{"formula": "Mg2ZnSe2S", "sg": "Cmc2_1", "case": "electron carriers", "xc": "r²SCAN + spin-orbit coupling", "(PF/τ)_max (300 K) [×10¹⁰ W/(m K² s)]": 1.9, "(PF/τ)_max (600 K) [×10¹⁰ W/(m K² s)]": 5.2, "(PF/τ)_max (900 K) [×10¹⁰ W/(m K² s)]": 9.3}
{"formula": "MgSeO3·2H2O", "sg": "P2_1/c", "case": "p-type conduction", "xc": "HSE06 + spin-orbit coupling", "remark": "The holes are so heavy that they may hop rather than move in bands, which the calculation assumes", "(PF/τ)_max (300 K) [×10¹⁰ W/(m K² s)]": 6.2, "(PF/τ)_max (600 K) [×10¹⁰ W/(m K² s)]": 8.3, "(PF/τ)_max (900 K) [×10¹⁰ W/(m K² s)]": 7.5}